First-principles data

HSE06+D3 run on Pb2TeI2 (space group R-3m) finished: net magnetic moment = 0.00 μB per atom
DFT-r2SCAN run on Cs12Ag6F19 (space group P-1) finished: density = 5.09 g/cm³, energy above competing phases = 19 meV/atom, cohesive energy = 3.43 eV/atom, states at Fermi level = 0.20 per eV per atom
r²SCAN+D3(BJ) run on PbSnBr6 (space group R3) finished: hole mass (harmonic mean over directions) = 1.615 m_e
DFT-r2SCAN run on K2SnF6 (potassium hexafluorostannate) (space group P2_1/c) finished: volume = 19.8 Å³ per atom